[DFT-PBEsol] La₂CN₂O₂ (space group P3̄m1, trigonal): lowest optical phonon at the zone centre (negative if imaginary) = 90.64 cm⁻¹, mean lattice thermal conductivity at 300 K = 8.573 W/(m K), lattice thermal conductivity across the c axis at 300 K = 10.38 W/(m K), lattice thermal conductivity along the c axis at 300 K = 4.952 W/(m K), mean lattice thermal conductivity at 300 K with a single isotope of each element = 8.573 W/(m K)
[HSE12] Zr6CuIn (space group Pm-3): lowest optical phonon at the zone centre (negative if imaginary) = 82.71 cm⁻¹